DFT results

IrNi(100) surface (space group I41/amd) (5.4 Å slab) was studied in PET-OMat-S (machine-learned potential), where its surface energy equals 2.6 J/m².

Within HSE06 + SOC, Sc2Te3 (space group R-3) is found to have a undoped Seebeck coefficient with scattering by density of states (300 K) of 882 μV/K, a undoped Seebeck coefficient with scattering by density of states (600 K) of 444 μV/K and a undoped Seebeck coefficient with scattering by density of states (900 K) of 304 μV/K.

MgSnO3 (space group R3c) was studied in r2SCAN shifted to the HSE06 gap, where its onset of direct absorption at 1 per μm equals 4.29 eV, its calculated onset above band gap equals 0.15 eV, its onset of direct absorption at 10 per μm equals 4.98 eV, its direct absorption at 589 nm equals 0.00 per μm and its efficiency of an ideal solar cell 0.5 μm thick by direct absorption equals 0.0 %.

Within r2SCAN, Y3ZnIn3Ge2 (space group P-62m) is found to have a wavelength (dip in reflectance) of 600 nm and a reflectance (dip in reflectance) of 53 %.

Within HSE06, RbBaCl3 (space group R3c) is found to have a calculated band gap of 6.5 eV.

Within HSE06 + SOC, electrons in LaAgSnTe3 (space group P21/m) is found to have a Seebeck coefficient at 300 K (doping 1e+18 per cm³) of -480 μV/K, a Seebeck coefficient at 300 K (doping 1e+19 per cm³) of -290 μV/K, a Seebeck coefficient at 300 K (doping 1e+20 per cm³) of -148 μV/K and a Seebeck coefficient at 300 K (doping 1e+21 per cm³) of -38 μV/K.

Within r2SCAN, sulvanite-type Cu3TaS4 is found to have an energy above hull of 0.0 meV/atom, a cohesive energy of 4.65 eV/atom, a density of 5.01 g/cm³ and a formation energy with spin-orbit coupling of -0.720 eV/atom.

Rb2HfI4Br2 (space group I4/mmm) was studied in r2SCAN+rVV10, where its field gradient Vzz (Br) equals 11.1 ×10²¹ V/m², its field gradient's asymmetry (Br) equals 0.00, its quadrupole coupling size (Br) equals 82.6 MHz and its highest NQR line (Br) equals 41.3 MHz.

Ni2RhTe3 (space group P21/m) was studied in r2SCAN+rVV10, where its volume equals 21 Å³ per atom.

The 99Ru Mössbauer spectrum of Ru(NH3)2(NO)Cl3 (space group P21/c) was studied in r2SCAN+rVV10, where its isomer shift against Ru metal (Ru) equals -0.25 mm/s, its quadrupole coupling (Ru) equals 0.66 mm/s, its field gradient Vzz (Ru) equals 8.51 ×10²¹ V/m² and its field gradient's asymmetry (Ru) equals 0.28.

Within PBEsol, ReIr3 (space group P63/mmc) (remark: doubtful) is found to have a density of states within about 0.2 eV of the Fermi level of 0.779 states/eV per atom.

Within r2SCAN, BaNiUS4 (space group P-1) is found to have an effective density of valence states at 300 K of 1.2e+20 per cm³, a distance to the next valence band of its spin of 0.03 eV and a distance to the valence top of the other spin of 0.15 eV.

Pt2Ge (space group P31m) was studied in PBEsol, where its density of states within about 0.4 eV of the Fermi level equals 0.215 states/eV per atom.

Within r2SCAN with HSE06 band edges, a Ga vacancy defect (VGa) in GaAlN2 (space group P3m1) is found to have an emission width at 300 K (electron capture at charge 0) of 0.46 eV.

Within r2SCAN, LaGaO3 (space group P4/mbm) is found to have a magnetic moment of 0.0 μB per atom.

Within r2SCAN, Y2Ni2Al (space group Cmmm) is found to have an electrons per atom (filled shells, Y 4d) of 2.2, a band centre from the Fermi level (filled shells, Y 4d) of -2.23 eV, an electrons per atom (filled shells, Ni 3d) of 8.9, a band centre from the Fermi level (filled shells, Ni 3d) of -1.92 eV, an electrons per atom (filled shells, Al 3p) of 2.3 and a band centre from the Fermi level (filled shells, Al 3p) of -2.02 eV.

BaIr6Al12 (space group R-3m) was studied in r2SCAN, where its states at the Fermi level equals 0.28 per eV per atom.

Within r2SCAN, CaMgAu (space group Pnma) is found to have a formation energy of -0.7 eV per atom.

Within r2SCAN+U, Rb3WF8 (space group Cmc21) is found to have a nearest neighbours (W–F) of 1.95 Å and a nearest neighbours (Rb–F) of 2.79 Å.

Within r2SCAN, Zr4N5 (space group C2/m) is found to have a density of 6.07 g/cm³, an energy above competing phases of -5 meV/atom, a cohesive energy of 7.02 eV/atom and a states at Fermi level of 0.22 per eV per atom.

Ba3MgRh2O9 (space group P63/mmc) was studied in r2SCAN, where its rms displacement at 298 K (O, c) equals 0.090 Å and its rms displacement at 298 K (O, perpendicular to c) equals 0.088 Å.

Y2AsSe (space group R-3m) was studied in r2SCAN, where its elastic constant (C11) equals 150 GPa, its elastic constant (C12) equals 40.9 GPa, its elastic constant (C13) equals 55.5 GPa, its elastic constant (C33) equals 126 GPa, its elastic constant (C44) equals 68.1 GPa and its elastic constant (C14) equals 21.6 GPa.

Within r2SCAN+U+rVV10, LiBiMnBr6 (space group P-31c) is found to have a Neel temperature of 2.3 K, a mean field temperature of 3.3 K, a Curie Weiss temperature of -4.0 K, a magnon bandwidth of 0.38 meV, a fastest magnon speed of 0.35 km/s and a slowest magnon speed of 0.14 km/s.

BaRu2Ge2 (space group Fddd) (-1.5% biaxial strain parallel to (010)) was studied in PET-OMAD-S (machine-learned potential), where its energy relative to the unstrained cell equals 5.236 meV/atom and its mean in-plane stress, positive in tension equals -2.768 GPa.